First-principles data

Cu3(SeO3)2Br2 [C2/m] | DFT-HSE06 | sizes of the largest moments within atomic spheres (Cu): 0.72 μB
monoclinic CrInScF6 [C2, No. 5] | DFT-HSE06 | sizes of the largest moments within atomic spheres (Cr): 3.14 μB